Mo₂RhCo (space group Pmmm), +3.6% [001] uniaxial strain | PET-MAD-S 1.6 (machine-learned potential) | strain-induced change in total energy: 16.39 meV atom⁻¹ | uniaxial stress (tension positive): 10.66 GPa